## SrCaNCl (P3̄m1)
PET-OMat-S (machine-learned potential) results
lowest optical-branch frequency at the BZ center (negative for an imaginary mode): 51.92 1/cm

## C₆H₄Cu₂N₂S₂ (Ama2)
r²SCAN+rVV10 results
first-neighbor distance r(C–H): 1.08 Å
first-neighbor distance r(C–N): 1.17 Å
C–C nearest-neighbor distance: 1.38 Å
first-neighbor distance r(C–S): 1.64 Å
first-neighbor distance r(Cu–N): 1.87 Å